DFT results

formula & symmetry & method & result \\
\hline
alpha-cristobalite BeF2 & No. 92 & r2SCAN & mean on site force constant (Be) 303 N/m; mean on site force constant (F) 190 N/m \\
Mo4Al & I4/m & r2SCAN & states at the Fermi level per eV per atom of its element (Mo 4d) 0.56; states at the Fermi level per eV per atom of its element (Al 3p) 0.19 \\